Calculated properties

monoclinic Ge₃Mo₂O₁₂ (C2/c)
functional: r2SCAN+rVV10
volume of the unit cell: 708.6 Å³
number of atoms in the cell: 68
volume per atom: 10.42 Å³